Task: estimate the optB86b-vdW result for In3Ga2AlGeSb5 (C2) (close pair) (remark: doubtful: it includes the strain energy of another functional's geometry).
Answer: energy of the pair relative to the two isolated defects 0.068 eV

Task: estimate the DFT-LDA result for Pb4O7Br (Imm2) (close pair) (remark: doubtful: it includes the strain energy of another functional's geometry).
Answer: energy of the pair relative to the two isolated defects 0.983 eV

Q: What does HSE give for Ti$_{15}$Te$_{10}$Br$_{2}$ (Cm, monoclinic) (near pair) (remark: doubtful: it includes the strain energy of another functional's geometry)?
A: The energy of the pair relative to the two isolated defects is -0.023 eV.

Task: estimate the rMS-RPBEl result for Hg$_{13}$Bi$_{2}$Se$_{9}$Te$_{6}$ (P1, triclinic) (near pair) (remark: doubtful: it includes the strain energy of another functional's geometry).
Answer: energy of the pair relative to the two isolated defects -0.411 eV

Task: estimate the HSE result for Mg$_{4}$NiB$_{15}$ (Cm, monoclinic) (near pair) (remark: doubtful: it includes the strain energy of another functional's geometry).
Answer: energy of the pair relative to the two isolated defects -1.034 eV

Task: estimate the r²SCAN result for Nb8ReN9 (Cm) (close pair) (remark: doubtful).
Answer: energy of the pair relative to the two isolated defects 0.795 eV

Task: estimate the HSE result for Fe3Nb3SO11 (P1) (far pair) (remark: not the ground state; doubtful: it includes the strain energy of another functional's geometry).
Answer: energy of the pair relative to the two isolated defects -0.957 eV